DFT results

formula  symmetry  method  calculated energy band gap [eV]
rhombohedral NbInO$_{3}$  R-3  r2SCAN  1.09
orthorhombic SnBa$_{2}$GeSe$_{5}$  Cmc2$_{1}$  HSE06  0.00